{"compound": "CeB2C", "space_group": "#166", "method": "r2SCAN", "net magnetization [μ_B/atom]": 0.0}
{"compound": "RhAsTe", "space_group": "P21/c", "system": "(010) surface, 12.3 Å film", "method": "PBEsol", "calculated band gap [eV]": 0.0}
{"compound": "La12Ni6Ru", "space_group": "#204", "system": "double counting: fixed, bands: pbesol, kelvin: 600", "method": "PBEsol+DMFT at 600 K with a fixed double counting, paramagnetic", "gap in the paramagnetic DMFT spectral function [eV]": 0.0, "ratio of the DMFT effective mass to the band mass": 1.04, "DMFT-calculated electronic heat capacity coefficient per f.u. [mJ/(mol K²)]": 34.4, "largest screened local moment along one axis from paramagnetic DMFT [μB]": 0.12, "maximum instantaneous local moment along a single axis (DMFT) [μB]": 1.58}
{"compound": "Y2RuZn2", "space_group": "#12", "method": "r2SCAN", "formation energy from the elements [eV atom⁻¹]": -0.4}
{"compound": "CsZnPdF6", "space_group": "#74", "method": "r2SCAN", "net magnetization [μ_B/atom]": 0.0}
{"compound": "BaCaTaNbO6", "space_group": "F-43m", "system": "+2% uniaxial strain along [001]", "method": "HSE06", "calculated band gap [eV]": 0.0}
{"compound": "beta1-NiZn", "method": "r2SCAN", "unscreened plasma energy ħω_pl [eV]": 6.5, "v_F,rms [×10⁶ m/s]": 0.83, "Allen–Dynes logarithmically averaged phonon energy [meV]": 17, "α²F(ω)/ω-weighted RMS phonon energy [meV]": 20, "λ⟨(ħω)²⟩ [meV²]": 48, "λ-weighted median phonon energy [meV]": 18}
{"compound": "Ni9Cu3Ge4P2", "space_group": "#189", "system": "(10-11) facet, non-spin-polarized", "method": "r2SCAN", "work function φ [eV]": 4.7}